Simulation summary

Q: What does rev-vdW-DF2 give for Ge2SSe (space group Pmn21)?
A: The unit cell volume (8 atoms) is 178.3 Å³.

Task: estimate the HSE06 result for KGaSiSeS3 (space group No. 1).
Answer: unit cell volume (7 atoms) 192.3 Å³

Q: What does r2SCAN+U give for Fr3NpCl6 (space group No. 12)?
A: The unit cell volume (20 atoms) is 842.2 Å³.

Task: estimate the r2SCAN+rVV10 result for Co2Al3 (space group P-3m1).
Answer: unit cell volume (5 atoms) 66.40 Å³ and volume per atom 13.28 Å³

Q: What does r2SCAN+rVV10 give for CdZnTeSe (space group No. 160)?
A: The unit cell volume (hexagonal axes) is 338.9 Å³ and the number of formula units Z is 3.

Q: What does PBE give for GaInNAs (space group No. 156)?
A: The unit cell volume is 78.97 Å³ and the number of formula units Z is 1.

Q: What does HSE06 give for Ag2Zn2AlGaTe6 (space group No. 1)?
A: The unit cell volume is 363.5 Å³ and the number of formula units Z is 1.

Task: estimate the PBE result for TaInS2 (space group No. 187).
Answer: unit cell volume 85.98 Å³ and number of formula units Z 1

Q: What does MACE-MPA-0 (machine-learned potential) give for CoRu3Si8 (space group No. 47) (remark: doubtful: it relaxed to a cell whose proportions differ from the given one's by over 8%)?
A: The unit cell volume is 172.7 Å³ and the number of formula units Z is 1.

Task: estimate the PET-OMat-S (machine-learned potential) result for Zr2CoNi3Ge3 (space group No. 38).
Answer: unit cell volume 260.0 Å³ and number of atoms in the cell 18

Q: What does r2SCAN+U+rVV10 give for CuZnVO4 (space group No. 24)?
A: The unit cell volume is 343.0 Å³ and the number of formula units Z is 4.

Q: What does CHGNet 0.3.0 (machine-learned potential) give for cubic double perovskite Ba2MgWO6?
A: The unit cell volume is 557.3 Å³, the number of formula units Z is 4 and the volume per atom is 13.93 Å³.

Q: What does PBE give for K3SbO4 (space group No. 13)?
A: The unit cell volume is 271.8 Å³ and the number of formula units Z is 2.

Task: estimate the PBEsol result for Sb4SeTe5 (space group Imm2).
Answer: unit cell volume (20 atoms) 594.7 Å³

Task: estimate the rev-vdW-DF2 result for NaSnN (space group No. 186).
Answer: unit cell volume 105.7 Å³ and number of formula units Z 2

Q: What does PET-OMAD-S (machine-learned potential) give for Ca2TiGeP4 (space group I-4)?
A: The unit cell volume (16 atoms) is 359.0 Å³ and the volume per atom is 22.43 Å³.

Q: What does non-SCC DFTB (tight binding) give for rock-salt SiC (space group No. 225)?
A: The unit cell volume is 91.11 Å³ and the number of formula units Z is 4.

Task: estimate the SevenNet-0 (machine-learned potential) result for Fe3PdN (space group Pm-3m).
Answer: unit cell volume 57.62 Å³ and number of formula units Z 1

Q: What does PET-OMat-S (machine-learned potential) give for Co2Sn3 (space group No. 12)?
A: The unit cell volume (30 atoms) is 583.7 Å³ and the volume per atom is 19.46 Å³.

Task: estimate the r2SCAN result for Y4GaSe3 (space group No. 221).
Answer: unit cell volume (8 atoms) 194.9 Å³

Q: What does rVV10 give for HfSnSe4 (space group No. 12)?
A: The unit cell volume is 320.1 Å³ and the number of formula units Z is 2.

Q: What does PBEsol give for InN?
A: The unit cell volume is 61.99 Å³ and the number of formula units Z is 2.

Task: estimate the PBEsol result for InGaP2 (space group No. 31).
Answer: unit cell volume 180.8 Å³, number of formula units Z 2 and volume per atom 22.60 Å³

Task: estimate the r2SCAN+D4 result for rhombohedral Bi2Te3 (space group R-3m).
Answer: unit cell volume (hexagonal axes) 531.1 Å³ and number of atoms in the cell 15

Task: estimate the r2SCAN result for anti-Ruddlesden-Popper Sr4P2O (space group I4/mmm).
Answer: unit cell volume 369.2 Å³, number of formula units Z 2 and volume per atom 26.37 Å³

Q: What does MACE-MPA-0+D3(BJ) (machine-learned potential) give for BaPdO3 (space group C2/m)?
A: The unit cell volume (20 atoms) is 301.7 Å³.

Task: estimate the LDA result for CdMnZnS3 (space group Imm2) (remark: not the ground state).
Answer: unit cell volume 253.2 Å³, number of formula units Z 2 and volume per atom 21.10 Å³

Task: estimate the r2SCAN result for CaLa2CeN4 (space group C2/m).
Answer: unit cell volume 274.7 Å³ and number of formula units Z 2

Q: What does r2SCAN+rVV10 give for K2ScPuTe4 (space group P2/m)?
A: The unit cell volume (Z = 1) is 274.8 Å³.

Q: What does r2SCAN+rVV10 give for K2NiBr6 (space group P-3m1)?
A: The unit cell volume is 261.3 Å³ and the number of atoms in the cell is 9.

Task: estimate the r2SCAN result for Ta3CoB4 (space group No. 59).
Answer: unit cell volume (16 atoms) 165.9 Å³

Task: estimate the PET-MAD-S 1.6 (machine-learned potential) result for Ni3Te2 (space group No. 11).
Answer: unit cell volume (Z = 2) 172.4 Å³